Simulation summary

formula & space group & functional & E$_g$^dir − E$_g$ (HSE06+SOC) [eV] & HSE06 VBM valley splitting [meV] \\
\hline
monoclinic BrClF$_4$Sb$_2$ & Pm, No. 6 & HSE06 with spin-orbit coupling & 0.22 & 79 \\